r2SCAN+rVV10 run on Bi2 La5 Sb2 (Cmce, orthorhombic) (remark: the magnetic order is undecided) finished: magnetic moment = 1.99 μB per formula unit
DFT (PBEsol) run on Co1 Rh1 (Pmmn, orthorhombic) finished: magnetic moment = 2.05 μB per formula unit